Calculated properties

Crystal  Symmetry  System  Method  Result
AuNi3  Pm-3m  on the lattice of AuCu3  DFT (r2SCAN)  lowest optical-branch frequency at the BZ center (negative for an imaginary mode) 100.7 1/cm
NiCu8In5  Amm2  -  SOGGA  E_form 0.03 eV/atom
Na2NiO2  P-3m1  -  DFT (PBEsol)  lowest optical-branch frequency at the BZ center (negative for an imaginary mode) 118.4 1/cm
Rh5Si3  Pbam  -  DFT (r2SCAN)  incompressibility 209 GPa